Compound  Space group  Method  MLIP-predicted lowest ω_opt(Γ) (< 0 if imaginary) [1/cm]  MLIP highest zone-center phonon frequency without the non-analytical correction [1/cm]  Lowest phonon frequency at cell-doubling wavevectors from a machine-learning potential (negative if imaginary) [1/cm]  Wavenumber of the largest imaginary mode from a machine-learned force field (written as negative, 0 if absent) [1/cm]  MLIP maximum phonon frequency [1/cm]  Average vibrational frequency calculated with a machine-learned force field [1/cm]
Ba2 S5 Y2  P2_1/m  PET-MAD, harmonic, on a structure that the potential relaxed and DFT didn't  42  319  20  0  331  166
Lu1 O4 Y1  Cm  a learned potential, harmonic, on a structure that the potential relaxed and DFT didn't  125  922  73  0  922  353